DFT results

r²SCAN+U run on MnNbO4 (space group No. 12), at 300 K finished: lattice contribution to the thermal conductivity = 7.7 W m-1 K-1, k_L (no isotope scattering) = 7.7 W m-1 K-1, phonon thermal conductivity κ_ph in grains of size 100 nm = 5.2 W m-1 K-1, lattice component of thermal diffusivity = 3.2 mm²/s, isochoric heat capacity Cv = 2.43 MJ/(m³ K), mode-heat-capacity-weighted average anharmonic linewidth as a percentage of frequency = 2.0
DFT (r2SCAN) run on Y4CuZn3 (space group No. 123) finished: density of states at the Fermi energy = 0.81 per eV per atom
r²SCAN+U+rVV10 run on CsCo4Cl8 (space group P3) finished: c-axis hole effective mass = 1.9 m0
r²SCAN+SOC run on Rb2Cu2HfS4 (space group No. 21), -1.5% uniaxial strain along [001] finished: volume per atom = 24 Å³ per atom
HSE06 + SOC run on NaCdAs (space group No. 62), electrons finished: (PF/τ)_max (600 K, abs(S) ≥ 100 μV/K) = 1.7 ×10¹⁰ W/(m K² s), (PF/τ)_max (900 K, abs(S) ≥ 100 μV/K) = 3.5 ×10¹⁰ W/(m K² s)
r²SCAN+U run on NiSbF5 (space group No. 2) finished: main component V_zz of the EFG tensor at Sb = -25.5 ×10²¹ V/m², antimony electric field gradient (EFG) asymmetry parameter = 0.65, Sb NQCC (absolute value) = 334 MHz, highest Sb NQR frequency = 93.8 MHz
DFT (r2SCAN) run on Ba4RhPd (space group No. 14) finished: crystal density = 4.89 g cm⁻³
the study of doping limits (r²SCAN, against HSE06's band edges) run on Zn2PCl (space group I-42d) finished: p-type doping limit above the VBM = 0.89 eV, depth of the n-type pinning level below the bottom of the conduction band = 0.97 eV, lower of the two doping limits, each measured into the gap from its band edge = 0.89 eV
HSE06 + SOC run on β-MgAgSb (space group P4/nmm), holes finished: thermopower at 600 K for a doping level of 1e+18 cm⁻³ = 12 μV K⁻¹, thermopower at 600 K for a doping level of 1e+19 cm⁻³ = 12 μV K⁻¹, thermopower at 600 K for a doping level of 1e+20 cm⁻³ = 13 μV K⁻¹, thermopower at 600 K for a doping level of 1e+21 cm⁻³ = 18 μV K⁻¹
hybrid DFT (HSE06) run on Na2CeCuF8 (space group No. 2) finished: calculated band gap = 3.0 eV
DFT (r2SCAN) run on Li2PtO3 (space group No. 12) finished: conduction-band Fröhlich electron–phonon coupling constant = 2.65, e⁻ polaron binding energy = 163 meV, polaron effective mass m*_p (electron) = 2.3 m0, mean LO phonon frequency ω_LO = 60 meV
r²SCAN+rVV10 run on BaAg2AuBr8 (space group No. 2) finished: Fermi-level DOS projected onto Ag 4d orbitals (per eV per Ag atom) = 0.51, Fermi-level DOS projected onto Ba 5d orbitals (per eV per Ba atom) = 0.027, Fermi-level DOS projected onto Au 5d orbitals (per eV per Au atom) = 0.016, Fermi-level DOS projected onto Br 4p orbitals (per eV per Br atom) = 0.29
DFT (r2SCAN) run on La2RhIr3As4 (space group No. 115) finished: crystal density = 11.1 g cm⁻³
r²SCAN+rVV10 run on Fm-3m PtIn2(110) on Fm-3m TiN(100) finished: work per unit area to separate the interface into two free surfaces = 1.15 J m⁻², shortest interfacial contact distance = 2.26 Å, work function difference (PtIn2 minus TiN) = 1.68 eV
DFT (r2SCAN) run on TiP2 (space group No. 62) finished: bulk modulus = 137 GPa
r²SCAN+U run on LiCeSn2Br8 (space group No. 10) finished: nearest-neighbour bond length d(Li–Br) = 2.74 Å, nearest-neighbour bond length d(Sn–Br) = 2.84 Å, nearest-neighbour bond length d(Ce–Br) = 2.91 Å
rVV10 run on W2Nb2S4Te3Se (space group No. 6) finished: volume per atom = 23 Å³ per atom
r²SCAN+rVV10 run on CsTlOsO4 (space group I-4) finished: conduction-band effective mass parallel to the ab plane = 4.2 m0, c-axis electron effective mass = 4.6 m0
r²SCAN+rVV10 run on HoRh(110)/AlP(110) finished: shortest interfacial contact distance = 2.40 Å, interface dipole (ID) = -0.693 eV
DFT (r2SCAN) run on CoPt3 (space group No. 12), +2.4% biaxial strain in the (001) plane finished: maximum first-shell bond length around platinum = 2.850 Å, ε_⊥ (normal to the (001) plane) = -2.334 %
r²SCAN-L run on Ta2TiSi3C6 (space group No. 156) finished: formation enthalpy = -0.1 eV atom⁻¹
hybrid DFT (HSE06) run on SrAs2O6 (space group No. 162), Mo atom occupying an As lattice site finished: charge-state transition level (0/+1) referenced to the VBM = 2.75 eV, charge-state transition level (0/+1) under the CBM = 2.84 eV
DFT (r2SCAN) run on Ca5Ge2N6 (space group No. 12) finished: nearest-neighbour bond length d(Ge–N) = 1.84 Å, nearest-neighbour bond length d(Ca–N) = 2.31 Å
DFT (r2SCAN) run on Ba2Sc2O5 (space group No. 46) finished: average on-site IFC (Ba) = 120 N/m, average on-site IFC (Sc) = 276 N/m, average on-site IFC (O) = 142 N/m